DFT results

| Formula | Symmetry | Case | Method | Median speed of the phonons responsible for heat conduction along the easiest heat-flow direction [km s⁻¹] | Median heat-carrier lifetime in the most thermally conductive direction [ps] |
|---|---|---|---|---|---|
| tetragonal Ca2BrClF2 | P4mm | calculated at 600 K | r2SCAN+rVV10 | 2.0 | 1.5 |